{"formula": "Fe2Co3NiCuTe", "sg": "R-3m", "xc": "r²SCAN", "unit-cell volume (hexagonal axes) [Å³]": 674.4, "number of atoms in the cell": 48}
{"formula": "monoclinic Ir2SnS5", "sg": "P2/m", "xc": "r2SCAN+rVV10", "volume of the conventional unit cell [Å³]": 309.9, "number of formula units Z": 2}